DFT results

At the HSE06 + spin-orbit coupling level, valence-band holes in AlSnSe (space group R-3m) shows a (S²σ/τ)_max at T = 300 K of 5.3 ×10¹⁰ W/(m K² s).
According to r2SCAN+rVV10 shifted to the HSE06 gap, GaH2Cl3 (space group Cmcm) has a long-wavelength refractive index of 1.70, an optical dielectric constant of 2.89, an index of refraction n for 589 nm light of 1.73, an optical birefringence (λ → ∞) of 0.057, a double refraction for 589 nm light of 0.062 and an Abbe number of 40.